Nb$_{2}$FeNi$_{9}$ (space group P4/mmm, no. 123)
functional: GGA-PBEsol
cell volume: 138.3 Å³
number of atoms in the cell: 12

Mo$_{6}$SbAs (space group Pm$\bar{3}$, no. 200)
functional: GGA-PBEsol
unit cell volume: 124.0 Å³
number of formula units Z: 1

HfV$_{3}$C$_{4}$ (space group Pm$\bar{3}$m, no. 221)
functional: HSE
unit cell volume (Z = 1): 77.36 Å³
volume per atom: 9.670 Å³

elemental iron (Fe) (space group R$\bar{3}$m, no. 166)
functional: EAM (force field)
unit cell volume (hexagonal axes, 9 atoms): 107.5 Å³